DFT results

rigid-ion Morse (force field) run on GeO6Si2 [C2] finished: unit cell volume = 247.3 Å³, number of atoms in the cell = 18
SevenNet-0 (machine-learned potential) run on GeHf2NbO8 [C2/m] finished: unit cell volume (24 atoms) = 261.1 Å³, volume per atom = 10.88 Å³
PBEsol run on AlLa [Cmcm] finished: unit cell volume = 407.0 Å³, number of atoms in the cell = 16
r2SCAN run on Co2Hf2N5Nb [Cmc2_1] finished: unit cell volume (40 atoms) = 446.8 Å³
HISS run on LiRu2Sc4 [R-3m] finished: unit cell volume (hexagonal axes, 21 atoms) = 396.3 Å³
PET-OMat-S (machine-learned potential) run on L12 AgAu3 [Pm-3m] finished: unit cell volume = 71.51 Å³, number of formula units Z = 1
r2SCAN run on As3BaSr5 [P-1] finished: unit cell volume (72 atoms) = 2589 Å³
r2SCAN+rVV10 run on Cl2Zn [P-3m1] finished: unit cell volume (3 atoms) = 62.79 Å³
r2SCAN run on clinopyroxene O3SiZn [C2/c] finished: unit cell volume = 443.6 Å³, number of formula units Z = 8
PET-OMat-S (machine-learned potential) run on HfIn2Al [I-4m2] finished: unit cell volume (8 atoms) = 167.3 Å³, volume per atom = 20.91 Å³
r2SCAN+U+rVV10 run on Cu14MgO16 [P1] finished: unit cell volume = 314.0 Å³, number of atoms in the cell = 31
r2SCAN run on Cu2Li4S8TaV [P-4m2] finished: unit cell volume (16 atoms) = 390.1 Å³
r2SCAN run on ramsdellite TiO2 [Pnma] finished: unit cell volume (Z = 4) = 136.0 Å³
r2SCAN run on KLi2Zn2Si2 [R-3m] finished: unit cell volume (hexagonal axes, 21 atoms) = 426.1 Å³
r2SCAN+rVV10 run on Ca4Cl2NP [R-3m] finished: unit cell volume (hexagonal axes) = 519.8 Å³, number of formula units Z = 3
PBEsol run on BeS2 [Pa-3] finished: unit cell volume (Z = 4) = 164.4 Å³